Q: What does r2SCAN, for one domain at 0 K give for bazirite (ZrBaSi₃O₉)?
A: The abs(d33) is 0.0 pC/N.

Task: estimate the r2SCAN, for one domain at 0 K result for κ-Ga₂O₃ (space group Pna2₁).
Answer: abs(d33) 4.6 pC/N